formula & symmetry & method & result \\
\hline
W$_3$Ni$_4$Pd$_4$ & C2/m & DFT-r2SCAN & unit cell volume (22 atoms) 294.4 Å³ \\
Mg$_2$ZrO$_4$ & Imma & DFT-r2SCAN & unit cell volume (28 atoms) 331.2 Å³ \\
CuMgScSe$_3$ & Cmcm & DFT-r2SCAN & unit cell volume (24 atoms) 485.5 Å³; volume per atom 20.23 Å³ \\
chalcopyrite zinc germanium diarsenide & I$\bar{4}$2d & BLYP & unit cell volume 399.5 Å³; number of formula units Z 4 \\